## LiYS2 (I41/amd)
AM05 results
volume of the conventional unit cell: 319.3 Å³
number of atoms in the cell: 16
volume per atom: 19.96 Å³

## silver iron titanium selenide (Ag2Fe2TiSe6) (P-31m, trigonal)
MACE-MPA-0 (machine-learned potential) results
remark: doubtful: it relaxed to a cell whose proportions differ from the given one's by over 8%
volume of the conventional unit cell: 229.8 Å³
number of formula units Z: 1
volume per atom: 20.89 Å³